Computed values

We ran r2SCAN+SOC on SnTa2 (I4/mmm) and found that its unit cell volume is 113.6 Å³, its number of formula units Z is 2 and its volume per atom is 18.94 Å³. We ran SG4 on Mo4Nb3Ta (P2/m) and found that its cell volume is 130.5 Å³ and its number of formula units Z is 1. We ran vdW-DF2 on AsAt3 (R-3) and found that its volume of the unit cell (hexagonal axes) is 1143 Å³ and its number of formula units Z is 6. We ran rVV10 on tellurium (P3_221) and found that its unit cell volume is 337.5 Å³ and its number of atoms in the cell is 9. We ran r2SCAN on TiV2O7 (Pa-3) and found that its unit cell volume (40 atoms) is 628.4 Å³. We ran PBEsol on Ga4N2PAs (P3m1) and found that its unit cell volume (Z = 1) is 128.5 Å³. We ran GFN1-xTB (tight binding) on ZnW6SiSe6 (P-6) and found that its volume of the conventional unit cell is 278.8 Å³ and its number of formula units Z is 1. We ran PBE+D3(BJ) on MoSSe (P3m1) and found that its conventional cell volume (Z = 4) is 221.4 Å³. We ran PBEsol on Co6LiN4 (P-6m2) (remark: doubtful) and found that its volume of the unit cell is 89.93 Å³ and its number of formula units Z is 1. We ran r2SCAN on AgAlSSe (R3m) and found that its unit-cell volume (hexagonal axes) is 281.2 Å³ and its number of atoms in the cell is 12. When Ga2Ni2YMg (P-3m1) is calculated with r2SCAN+rVV10, the conventional cell volume is 98.42 Å³ and the number of formula units Z is 1. We ran vdW-DF2 on lanthanum yttrium oxide (C2/m) and found that its volume of the unit cell is 322.6 Å³ and its number of formula units Z is 4. We ran MS-B86bl on In3As2 (R-3m) and found that its cell volume (hexagonal axes, 15 atoms) is 366.0 Å³. When antimony sulfide (R-3m) is calculated with PET-OMAD-S+D3(BJ) (machine-learned potential), the unit cell volume (hexagonal axes, 15 atoms) is 334.9 Å³ and the volume per atom is 22.33 Å³. When Cu9Ca2Sr (R-3m) is calculated with PBEsol, the unit cell volume (hexagonal axes, 36 atoms) is 570.3 Å³ and the volume per atom is 15.84 Å³. When Re4S4Te3Se (R3m) is calculated with PBEsol, the volume of the conventional unit cell (hexagonal axes) is 733.5 Å³ and the number of atoms in the cell is 36. When MgRh4Ga3 (Pmmm) is calculated with r2SCAN, the conventional cell volume (8 atoms) is 109.6 Å³ and the volume per atom is 13.70 Å³. When SrCaScReO6 (F-43m) is calculated with MACE-MPA-0 (machine-learned potential), the volume of the conventional unit cell (Z = 4) is 522.2 Å³. We ran PBEsol on GaInAsSb (R3m) and found that its volume of the conventional unit cell (hexagonal axes) is 343.1 Å³, its number of formula units Z is 3 and its volume per atom is 28.59 Å³. When beta-Ge3N4 (P63/m) is calculated with PBE+D3, the unit cell volume is 178.2 Å³ and the number of atoms in the cell is 14. When AlPtBaSi2 (I4mm) is calculated with r2SCAN, the cell volume V is 205.8 Å³ and the number of atoms in the cell is 10. We ran r2SCAN on NdCu4Be (P-6m2) and found that its cell volume is 87.48 Å³ and its number of formula units Z is 1. We ran r2SCAN on Al3BC (P63cm) and found that its volume of the conventional unit cell (Z = 6) is 361.5 Å³. We ran PBE+D3(BJ) on Ti2SSe3 (P3m1) and found that its cell volume V is 122.5 Å³ and its number of atoms in the cell is 6. When Pd4SrRb (F-43m) is calculated with r2SCAN, the conventional cell volume is 492.7 Å³, the number of formula units Z is 4 and the volume per atom is 20.53 Å³. We ran r2SCAN+D3(BJ) on HfAg2Br4Cl2 (C2/m) and found that its volume of the unit cell is 498.2 Å³ and its number of atoms in the cell is 18. We ran PET-OMat-S (machine-learned potential) on AgKO (I4/mmm) and found that its unit cell volume is 552.9 Å³ and its number of formula units Z is 8. When WZnO2Cl4 (I-4m2) is calculated with r2SCAN+D4, the unit cell volume (Z = 2) is 353.6 Å³. When ordered Cs0.5K0.5TlPb (P4mm) is calculated with PET-OMat-S (machine-learned potential), the volume of the unit cell (6 atoms) is 246.3 Å³. When MoNb3Ti2Si2 (C2) is calculated with PBEsol, the unit-cell volume is 246.8 Å³, the number of atoms in the cell is 16 and the volume per atom is 15.42 Å³. When LuZrTaO6 (P42nm) is calculated with r2SCAN, the unit-cell volume is 229.9 Å³, the number of formula units Z is 2 and the volume per atom is 12.77 Å³. We ran r2SCAN on Co4B3 (C2/c) and found that its cell volume is 230.7 Å³, its number of formula units Z is 4 and its volume per atom is 8.240 Å³.